Simulation summary

At the r²SCAN+D3 level, Ge26As24Ga6Se44 glass (remark: a learned potential made the glass) shows a calculated band gap (tail states excluded) of 1.41 eV.